Calculated properties

[r2SCAN+rVV10 and r2SCAN] 2H-WSe₂ (P6₃/mmc): electron Frohlich coupling = 0.013, electron polaron binding = 0.42 meV, electron polaron mass = 0.50 m_e, hole Frohlich coupling = 0.017, hole polaron binding = 0.55 meV, hole polaron mass = 0.83 m_e
[r²SCAN] tetragonal RhPdAl₂ (P4/mmm): reflectance (450 nm) = 30 %, reflectance (550 nm) = 46 %, reflectance (633 nm) = 54 %, reflectance (650 nm) = 56 %
[r²SCAN] tetragonal CoPt₅Cu₄ (P4/mmm): site moments (Co) = 2.26 μB
[r2SCAN with HSE06 band edges] orthorhombic ZnSn₂O₅ (Cmcm): p type limit above valence band = 1.47 eV, n type limit below conduction band = -0.78 eV
[r²SCAN] cubic ZrTiCuGa (F4̄3m): electrons per atom (filled shells, Zr 4d) = 3.3, band centre from the Fermi level (filled shells, Zr 4d) = -2.26 eV, electrons per atom (filled shells, Ti 3d) = 2.8, band centre from the Fermi level (filled shells, Ti 3d) = -1.55 eV, electrons per atom (filled shells, Cu 3d) = 9.7, band centre from the Fermi level (filled shells, Cu 3d) = -3.34 eV
[GGA-PBEsol] tetragonal Mg₂CdZn₂S₅ (I4̄m2), temperature: 300: lattice thermal conductivity in its best direction at 300 K by the Boltzmann equation in PBEsol = 9.89 W/(m K), mean lattice thermal conductivity with one isotope of each element at 300 K by the Boltzmann equation in PBEsol = 8.91 W/(m K), share of the heat-carrying phonons' scattering that is by four-phonon collisions at 300 K by the Boltzmann equation in PBEsol = 15.0 %, free path beyond which half of the heat is carried at 300 K by the Boltzmann equation in PBEsol = 82.3 nm, lattice thermal conductivity along a at 300 K by the Boltzmann equation in PBEsol = 9.89 W/(m K), lattice thermal conductivity along b at 300 K by the Boltzmann equation in PBEsol = 9.89 W/(m K)
[LDA] H4SnNCl3 (R3), at 3 GPa: volume = 16 Å³/atom
[GGA-PBEsol] trigonal La₂AgGa₃ (P3m1): formation energy = -0.6 eV/atom
[HLE17] KCu3Se2 (P-3m1): calculated smallest direct gap = 2.856 eV
[r²SCAN] cubic Cs₂YbFe(CN)₆ (Fm3̄m): bulk modulus = 48 GPa
[r²SCAN] zeta-Nb₂O₅: strongest Raman line = 743 cm-1, strongest Raman line percent of area = 29, strongest Raman line efficiency = 1900 ×10⁻⁹ per cm per sr, total Raman efficiency = 6600 ×10⁻⁹ per cm per sr, mean electronic permittivity = 5.65
[r²SCAN] Ag7Au2In2Sn (Imm2): colour CIELAB (L*) = 84, colour CIELAB (a*) = 4, colour CIELAB (b*) = 2, colour CIELAB (C*) = 5
[r²SCAN] Ca6MgAl2 (Immm): shear modulus = 13.7 GPa, Young's modulus = 34.9 GPa, Poisson ratio = 0.27, density = 1.74 g/cm³, hydrostatic bulk modulus = 25.8 GPa, universal anisotropy index = 0.46
[r²SCAN] Mn2Fe3 (C2/c), (010) surface: work function = 4.0 eV
[GGA-PBEsol] monoclinic NaLiAu₂F₈ (C2/m) (remark: doubtful: two programs disagree under PBEsol): lowest optical phonon at the zone centre (negative if imaginary) = -29.23 cm⁻¹
[HSE] tetragonal Ti₂WNi (P4/mmm), (110)-oriented surface, slab thickness = 8.8 Å (remark: doubtful: it includes the strain energy of another functional's geometry): surface energy = 2.5 J/m2